With r2SCAN, we obtain for Ba2SrWO6 (P21/c, #14) an electron effective mass of 0.90 m₀.
Calculations on YAgP2Se6 (P-31c, #163) with r2SCAN+rVV10 yield an electron effective mass of 1.30 m₀.
Calculations on K3AlP2 (P-1, #2) with r2SCAN+rVV10 yield an electron effective mass of 0.37 m₀.
Calculations on ordered Hf0.5Zr0.5O2 (P21, #4) with r2SCAN yield an electron effective mass of 2.60 m₀.
With r2SCAN+rVV10, we obtain for RbKSiOSeS (P-1) an electron effective mass of 0.39 m₀.
Calculations on Ca2VN3 (Cmce, #64) with r2SCAN yield an electron effective mass of 0.86 m₀.
With r2SCAN, we obtain for BSiGeAs (I212121, #24) (superlattice with a 1 + 1 repeat) (remark: doubtful: the gap is so narrow that the bands may be inverted) an electron effective mass of 0.29 m₀.
Calculations on K2AuAs (Cmcm, #63) with r2SCAN+rVV10 yield an electron effective mass of 0.31 m₀.
With r2SCAN, we obtain for K2NaScO3 (Cmme) an electron effective mass of 0.48 m₀.
Calculations on Ba2Cd2O2SeTe (P3m1) with PBEsol yield an electron effective mass of 0.20 m₀.
With r2SCAN+U, we obtain for In2CrF6 (P-1, #2) an electron effective mass of 1.20 m₀.
With r2SCAN, we obtain for MgGeAs2 (I-42d) an electron effective mass of 0.10 m₀.
With r2SCAN+rVV10, we obtain for Rb2MgThTe4 (P2/m) an electron effective mass of 0.75 m₀.
With r2SCAN+rVV10, we obtain for Ag3TaTe4 (P-43m, #215) an electron effective mass of 1.10 m₀.
With r2SCAN, we obtain for Zn2SnGeAs4 (I-4, #82) an electron effective mass of 0.04 m₀.
With r2SCAN, we obtain for CeSeF (P4/nmm, #129) an electron effective mass of 0.60 m₀.